Calculated properties

compound  space group  theory  electric field gradient Vzz at W [×10²¹ V/m²]  tungsten electric field gradient (EFG) asymmetry parameter
Ta2WSe2S4  P3m1, #156  r2SCAN+rVV10  -17.8  0.00